DFT results

## SrAg₅Zn in #119
HSE06 results
remark: doubtful: it includes the strain energy of another functional's geometry
formation energy: -0.14 eV/atom

## SiI₂ (silicon diiodide) in #166
r2SCAN+D4 results
shear modulus: 9 GPa
Young's modulus: 24 GPa

## Fr₅CuO₂S in #123
N12-SX results
theoretical band gap: 1.67 eV

## Ca3LaTi4O12 in Pm
r2SCAN results
lattice constant a: 5.423 Å
lattice constant b: 7.715 Å
lattice constant c: 5.480 Å

## Tb2OS2 in P21/c
r2SCAN results
elastic constant (C44): 51.5 GPa
elastic constant (C55): 39.7 GPa
elastic constant (C66): 58.7 GPa
elastic constant (C15): -12.4 GPa
elastic constant (C25): -2.2 GPa
elastic constant (C35): -6.3 GPa

## MnCo₂CuN in #123
r2SCAN results
electrons per atom (filled shells, Mn 3d): 5.6
band centre from the Fermi level (filled shells, Mn 3d): -2.90 eV
electrons per atom (filled shells, Co 3d): 7.7
band centre from the Fermi level (filled shells, Co 3d): -2.45 eV
electrons per atom (filled shells, Cu 3d): 9.7
band centre from the Fermi level (filled shells, Cu 3d): -2.97 eV

## ZrNbCAs in #164
r2SCAN results
elastic constant (C11): 322 GPa
elastic constant (C12): 103 GPa
elastic constant (C13): 134 GPa
elastic constant (C33): 348 GPa
elastic constant (C44): 164 GPa
elastic constant (C14): -4.0 GPa

## Mg₃Cu₈Ge in #160
r2SCAN results
elastic constant (C11): 172 GPa
elastic constant (C12): 81.3 GPa
elastic constant (C13): 74.6 GPa
elastic constant (C33): 183 GPa
elastic constant (C44): 31.5 GPa
elastic constant (C14): -8.6 GPa

## Sr2IrAuAl4 in Amm2
r2SCAN results
formation energy: -0.66 eV/atom

## Ba2Nb5O9 in P4/mmm
PBEsol+DMFT at 600 K results
magnetic ions' share of the states at the poorer edge of the gap by DMFT, taken as 0 if there is no gap or a wide band sets it: 0.00 %

## wurtzite-derived Mg₂PN₃, arsenic incorporated on the nitrogen sublattice (next to 2 P), substituted fraction x = 1/18
HSE06 results
lattice constant a: 9.672 Å
lattice constant b: 5.702 Å
lattice constant c: 4.970 Å
mean distance from the doped site to its 2 nearest neighbours: 2.159 Å
change in volume per atom: 6.268 %

## half-Heusler YPdSb in F-43m
r2SCAN results
remark: without LO-TO splitting
highest zone-center phonon frequency: 175 cm-1

## Zn2FeCr3O8 in R-3m
r2SCAN+U results
electrons per atom (filled shells, O 2p): 5.2
band centre from the valence band top (filled shells, O 2p): -3.68 eV

## LaPd₂Ga₁.₅Sb₀.₅ in #129, random mixed crystal
r2SCAN results
mixing energy: -14.0 meV/atom
interaction parameter: -0.187 eV per shared site
density: 8.41 g/cm³
volume above Vegard's law: 0.1 %

## GaAlAs₂Sb₄ in #8
PBEsol results
lowest optical phonon at the zone centre (negative if imaginary): 37.70 cm⁻¹

## Ag2HgSiS4 in Pmn21
HSE06 + spin-orbit coupling results
undoped Seebeck coefficient (a, 900 K): -476 μV/K
undoped Seebeck coefficient (b, 900 K): -720 μV/K
undoped Seebeck coefficient (c, 900 K): -784 μV/K

## Mg4RuIrSi2 in P-6m2
r2SCAN results
bulk modulus: 106 GPa

## hexagonal YSi₂(101̄1)/SrMg₂As₂(0001) interface
r2SCAN+rVV10 results
shortest distance across: 2.69 Å
interface dipole: 0.55 eV

## ZnTiO₃(0001) deposited on TlI(010)
r2SCAN+rVV10 with HSE06 band edges results
valence offset (film less substrate): -1.99 eV

## C₁₈H₁₀F₂N₂O in #2
r2SCAN+rVV10 results
formation energy: -0.12 eV/atom

## Cs₂AsH in #63
r2SCAN+rVV10 results
energy above hull: 0.0 meV/atom
cohesive energy: 2.24 eV/atom
density: 3.54 g/cm³

## Sr₂Mg₄Zn₃Ga in #115
r2SCAN results
unscreened plasma energy of free electrons: 4.90 eV
least unscreened plasma energy over polarisations: 3.33 eV
lowest plasmon: 10.65 eV
plasmonic quality −ε1/ε2 at 633 nm: 1.5
sunlight absorbed by an opaque piece: 26 %
daylight through a 10 nm film: 41 %

## half-Heusler YPdBi in F-43m
r2SCAN results
bulk over shear modulus: 2.06
longitudinal sound speed: 3.98 km/s
transverse sound speed: 2.16 km/s
mean sound speed: 2.41 km/s
Debye temperature: 246 K
minimum lattice thermal conductivity: 0.54 W/(m K)

## ScMn₄As₂ in #136
r2SCAN results
field gradient Vzz (Sc): 1.38 ×10²¹ V/m²
field gradient's asymmetry (Sc): 0.44
quadrupole coupling size (Sc): 7.35 MHz
highest NQR line (Sc): 1.54 MHz
field gradient Vzz (Mn): -4.85 ×10²¹ V/m²
field gradient's asymmetry (Mn): 0.13

## Sc₄AsSb₂Bi in #10, neutral bismuth on the scandium site (next to 1 As, 2 Bi and 3 Sb), 32 atoms per supercell, pure elements as reference
MACE-MPA-0 (machine-learned potential) results
formation energy: 3.11 eV

## ZnSnAsP in I212121, holes
HSE06 + spin-orbit coupling results
Seebeck coefficient at 600 K (doping 1e+18 per cm³): 566 μV/K
Seebeck coefficient at 600 K (doping 1e+19 per cm³): 371 μV/K
Seebeck coefficient at 600 K (doping 1e+20 per cm³): 196 μV/K
Seebeck coefficient at 600 K (doping 1e+21 per cm³): 77 μV/K

## BaSi(PO4)2 in C2/m, Nb on Si's site
HSE06 results
transition level above valence band (+1/0): 3.21 eV
transition level below conduction band (+1/0): 4.19 eV
transition level above valence band (0/-1): 5.13 eV
transition level below conduction band (0/-1): 2.26 eV
transition level above valence band (-1/-2): 6.63 eV
transition level below conduction band (-1/-2): 0.76 eV

## CrRhSnO₆ in #102
r2SCAN results
volume: 10.7 Å³/atom

## La₂O₂Se(011̄1) deposited on PbBrF(001)
r2SCAN+rVV10 with HSE06 band edges results
valence offset (film less substrate): 1.30 eV

## Cs₂InBr₃Cl₂ in #8
PBEsol results
mean electron effective mass: 0.53 m_e

## BaTiRuP₂ in #119
r2SCAN results
absorption of a small sphere in water (400 to 700 nm): 16 μm²/μm³
absorption of a small sphere in water (700 to 1350 nm): 6.8 μm²/μm³

## Ta in Im-3m
GW (G0W0 from PBEsol) results
theoretical band gap: 0.00 eV
measured: band gap 0 eV (a metal, no gap)